SnHgRb$_{2}$Se$_{4}$ [I-42m] | r²SCAN | unit cell volume 499.2 Å³ | number of atoms in the cell 16
Mo$_{5}$W$_{3}$ [Fmmm] | GGA-PBEsol | unit cell volume (32 atoms) 494.8 Å³
CsNpS3 [Pm-3m] | r²SCAN+rVV10 | volume of the unit cell (5 atoms) 141.4 Å³ | volume per atom 28.28 Å³
Ti$_{2}$Ta$_{2}$GeSi [P4mm] | r²SCAN | unit cell volume 94.90 Å³ | number of formula units Z 1 | volume per atom 15.82 Å³
V$_{3}$TaMn$_{2}$Sb$_{2}$Te$_{4}$ [P-3m1] | r²SCAN+rVV10 | conventional cell volume 272.6 Å³ | number of atoms in the cell 12
LuYSi$_{2}$O$_{7}$ [C2] | MACE-MPA-0 (machine-learned potential) | conventional cell volume 287.4 Å³ | number of atoms in the cell 22
AlIn$_{2}$Sc$_{3}$N$_{6}$ [P2/m] | r²SCAN | cell volume (12 atoms) 136.4 Å³ | volume per atom 11.37 Å³
PbSb2O6-type calcium metaantimonate | GGA-PBEsol | conventional cell volume (Z = 1) 120.9 Å³
MoLa$_{4}$SeS$_{2}$Te$_{8}$ [Cm] | rev-vdW-DF2 | unit cell volume (Z = 2) 939.7 Å³
rocksalt yttrium antimonide | LDA | unit-cell volume (Z = 4) 222.1 Å³ | volume per atom 27.76 Å³
Mg3HfTi2Ag6 [Cmmm] | GGA-PBEsol | unit-cell volume 419.6 Å³ | number of formula units Z 2 | volume per atom 17.48 Å³
Pd$_{6}$GeSi$_{2}$ [P-62m] | r²SCAN | unit cell volume 130.6 Å³ | number of formula units Z 1